{"compound": "Ti4NbOs", "space_group": "C2/m, #12", "system": "(201)-oriented surface", "method": "DFT-r2SCAN", "surface energy [J/m²]": 2.32}
{"compound": "YP2O7", "space_group": "Pa-3, #205", "method": "DFT-HSE06", "sizes of the largest moments within atomic spheres (O) [μB]": 0.14}